First-principles data

* Cd3Al7B12 [P31m]: DFT (r2SCAN) unit cell volume 743.2 Å³, number of atoms in the cell 66
* Rb2InIrTe2S2 [R-3m]: r2SCAN+rVV10 volume of the conventional unit cell (hexagonal axes) 654.0 Å³, number of atoms in the cell 24